| crystal | space group | theory | energy above hull [meV/atom] | cohesive energy [eV/atom] | states at Fermi level [per eV per atom] | unenhanced Sommerfeld coefficient [mJ/(mol K²)] | density [g/cm³] | formation energy with spin-orbit coupling [eV/atom] |
|---|---|---|---|---|---|---|---|---|
| PtCo4 | Imma | DFT-r2SCAN | 50 | 4.96 | 0.63 | 7.45 | 12.05 | -0.039 |
| BePa2Si3 | Pmm2 | DFT-r2SCAN | 4 | 5.61 | 0.80 | 11.34 | 8.63 | -0.547 |